- Cd4TeSe3 (space group Pmm2): r2SCAN+rVV10 rms displacement along one axis at 0 K (Cd) 0.048 Å, rms displacement along one axis at 0 K (Te) 0.043 Å, rms displacement along one axis at 0 K (Se) 0.046 Å
- V₄Zn₅ (space group I4/mmm, no. 139): DFT (r2SCAN) rms displacement along one axis at 0 K (V) 0.042 Å, rms displacement along one axis at 0 K (Zn) 0.044 Å
- Ge₂PrRh₂ (space group I4/mmm, no. 139): DFT (r2SCAN) rms displacement along one axis at 0 K (Pr) 0.035 Å, rms displacement along one axis at 0 K (Rh) 0.034 Å, rms displacement along one axis at 0 K (Ge) 0.038 Å
- AlVO3 (space group P-1): r2SCAN+U rms displacement along one axis at 0 K (Al) 0.042 Å, rms displacement along one axis at 0 K (V) 0.037 Å, rms displacement along one axis at 0 K (O) 0.050 Å
- O₆Sb₂Zn (space group P4₂/mnm, no. 136): DFT (r2SCAN) rms displacement along one axis at 0 K (Zn) 0.041 Å, rms displacement along one axis at 0 K (Sb) 0.028 Å, rms displacement along one axis at 0 K (O) 0.053 Å
- Cu3SbSe4 (space group P-43m): DFT (r2SCAN) rms displacement along one axis at 0 K (Cu) 0.053 Å, rms displacement along one axis at 0 K (Sb) 0.039 Å, rms displacement along one axis at 0 K (Se) 0.045 Å
- H₅PdRb₃ (space group P4/mbm, no. 127): DFT (r2SCAN) rms displacement along one axis at 0 K (Rb) 0.061 Å, rms displacement along one axis at 0 K (Pd) 0.049 Å, rms displacement along one axis at 0 K (H) 0.168 Å
- Co₂NNb₄ (space group Fd3̄m, no. 227): DFT (r2SCAN) rms displacement along one axis at 0 K (Nb) 0.033 Å, rms displacement along one axis at 0 K (Co) 0.042 Å, rms displacement along one axis at 0 K (N) 0.050 Å
- As₄Ba₃P₂Sr₃ (space group P6̄2m, no. 189): r2SCAN+rVV10 rms displacement along one axis at 0 K (Ba) 0.039 Å, rms displacement along one axis at 0 K (Sr) 0.044 Å, rms displacement along one axis at 0 K (As) 0.046 Å, rms displacement along one axis at 0 K (P) 0.056 Å
- MnNiO₆Tb₂ (space group P2₁/c, no. 14): r2SCAN+U rms displacement along one axis at 0 K (Tb) 0.030 Å, rms displacement along one axis at 0 K (Ni) 0.037 Å, rms displacement along one axis at 0 K (Mn) 0.033 Å, rms displacement along one axis at 0 K (O) 0.053 Å
- Ba₅SrTe₆ (space group C2/m, no. 12): r2SCAN+rVV10 rms displacement along one axis at 0 K (Ba) 0.042 Å, rms displacement along one axis at 0 K (Sr) 0.047 Å, rms displacement along one axis at 0 K (Te) 0.042 Å
- F₆GaNi (space group R3̄, no. 148): r2SCAN+U rms displacement along one axis at 0 K (Ni) 0.037 Å, rms displacement along one axis at 0 K (Ga) 0.037 Å, rms displacement along one axis at 0 K (F) 0.060 Å
- B₆Ba₆O₁₈SrZr (space group R3̄, no. 148): DFT (r2SCAN) rms displacement along one axis at 0 K (Ba) 0.038 Å, rms displacement along one axis at 0 K (Sr) 0.041 Å, rms displacement along one axis at 0 K (Zr) 0.034 Å, rms displacement along one axis at 0 K (B) 0.054 Å, rms displacement along one axis at 0 K (O) 0.062 Å
- Ca₅Ga₂N₄ (space group Cmce, no. 64): DFT (r2SCAN) rms displacement along one axis at 0 K (Ca) 0.049 Å, rms displacement along one axis at 0 K (Ga) 0.043 Å, rms displacement along one axis at 0 K (N) 0.058 Å
- YSi3N5 (space group P212121): DFT (r2SCAN) rms displacement along one axis at 0 K (Y) 0.038 Å, rms displacement along one axis at 0 K (Si) 0.039 Å, rms displacement along one axis at 0 K (N) 0.053 Å
- As₂Cs₂O₆Sn (space group P3̄m1, no. 164): DFT (r2SCAN) rms displacement along one axis at 0 K (Cs) 0.048 Å, rms displacement along one axis at 0 K (Sn) 0.034 Å, rms displacement along one axis at 0 K (As) 0.039 Å, rms displacement along one axis at 0 K (O) 0.060 Å
- CCsEr₆I₁₂ (space group R3̄, no. 148): r2SCAN+rVV10 rms displacement along one axis at 0 K (Cs) 0.058 Å, rms displacement along one axis at 0 K (Er) 0.036 Å, rms displacement along one axis at 0 K (C) 0.078 Å, rms displacement along one axis at 0 K (I) 0.045 Å
- AlGaS₄Sr (space group P4/nbm, no. 125): DFT (r2SCAN) rms displacement along one axis at 0 K (Sr) 0.048 Å, rms displacement along one axis at 0 K (Ga) 0.044 Å, rms displacement along one axis at 0 K (Al) 0.052 Å, rms displacement along one axis at 0 K (S) 0.053 Å
- Ba₂Lu₂O₅ (space group Ima2, no. 46): DFT (r2SCAN) rms displacement along one axis at 0 K (Ba) 0.037 Å, rms displacement along one axis at 0 K (Lu) 0.031 Å, rms displacement along one axis at 0 K (O) 0.063 Å
- tetragonal InTe₂Tl (space group I4/mcm, no. 140): r2SCAN+rVV10 rms displacement along one axis at 0 K (Tl) 0.051 Å, rms displacement along one axis at 0 K (In) 0.044 Å, rms displacement along one axis at 0 K (Te) 0.044 Å
- Ni₂O₇V₂ (space group P2₁/c, no. 14): r2SCAN+U rms displacement along one axis at 0 K (Ni) 0.040 Å, rms displacement along one axis at 0 K (V) 0.037 Å, rms displacement along one axis at 0 K (O) 0.057 Å
- In₂LaPd (space group Cmcm, no. 63): DFT (r2SCAN) rms displacement along one axis at 0 K (La) 0.039 Å, rms displacement along one axis at 0 K (Pd) 0.042 Å, rms displacement along one axis at 0 K (In) 0.041 Å
- In₂Mg₅ (space group Ibam, no. 72): DFT (r2SCAN) rms displacement along one axis at 0 K (Mg) 0.068 Å, rms displacement along one axis at 0 K (In) 0.044 Å
- AgO₆ScSi₂ (space group C2/c, no. 15): DFT (r2SCAN) rms displacement along one axis at 0 K (Ag) 0.047 Å, rms displacement along one axis at 0 K (Sc) 0.040 Å, rms displacement along one axis at 0 K (Si) 0.041 Å, rms displacement along one axis at 0 K (O) 0.057 Å
- MgCuAl2 (space group Cmcm): DFT (r2SCAN) rms displacement along one axis at 0 K (Mg) 0.063 Å, rms displacement along one axis at 0 K (Cu) 0.043 Å, rms displacement along one axis at 0 K (Al) 0.053 Å
- K2B2S7 (space group C2/c): DFT (r2SCAN) rms displacement along one axis at 0 K (K) 0.070 Å, rms displacement along one axis at 0 K (B) 0.062 Å, rms displacement along one axis at 0 K (S) 0.058 Å
- LiBeSb (space group P63mc): DFT (r2SCAN) rms displacement along one axis at 0 K (Li) 0.099 Å, rms displacement along one axis at 0 K (Be) 0.071 Å, rms displacement along one axis at 0 K (Sb) 0.036 Å
- Mg₂O₇V₂ (space group C2/m, no. 12): DFT (r2SCAN) rms displacement along one axis at 0 K (Mg) 0.054 Å, rms displacement along one axis at 0 K (V) 0.041 Å, rms displacement along one axis at 0 K (O) 0.063 Å